Ag₅SbO₄ [C2/m] by r²SCAN => E_f -0.55 eV atom⁻¹
C15H9Br3N2O4S [P-1] by r²SCAN+rVV10 => E_f -0.17 eV atom⁻¹
Pt₂Pd₂Fe [I4/mmm] by r²SCAN => E_f -0.21 eV atom⁻¹
Pt₅PdCa₆ [Cmmm] by r²SCAN => E_f -0.89 eV atom⁻¹
RuHfGe [Pnma] by GGA-PBEsol => E_f -0.73 eV atom⁻¹
C₁₀H₂₂I₂N₁₀NiS₂ [P1̄] by r²SCAN+rVV10 => E_f -0.11 eV atom⁻¹
Ni₅TiSc₄ [P4/mmm] by MACE-MPA-0 (machine-learned potential) => E_f -0.47 eV atom⁻¹
HgSnSrO₂Cl₂ [Cm] by MACE-MPA-0 (machine-learned potential) => E_f -1.65 eV atom⁻¹
BeHgCsF₆ [C2] by r²SCAN => E_f -2.42 eV atom⁻¹
Ni₄RhFe [Amm2] by r²SCAN (remark: doubtful: it includes the strain energy of another functional's geometry) => E_f -0.06 eV atom⁻¹
Sc₇CaO₈ [Fm3̄m] by r²SCAN => E_f -3.11 eV atom⁻¹
Ga₄Sc₃ [Immm] by r²SCAN => E_f -0.64 eV atom⁻¹
Bi3Rh3O11 [Pmn21] by r²SCAN => E_f -0.96 eV atom⁻¹
AlSi₄Mo₅ [P4/mmm] by OFR2 (remark: doubtful: it includes the strain energy of another functional's geometry) => E_f -0.04 eV atom⁻¹
CdHg₂TlF₈ [Pmmm] by r²SCAN => E_f -1.90 eV atom⁻¹
Sn₁₁As₄ [F4̄3m] by r²SCAN+rVV10 => E_f 0.02 eV atom⁻¹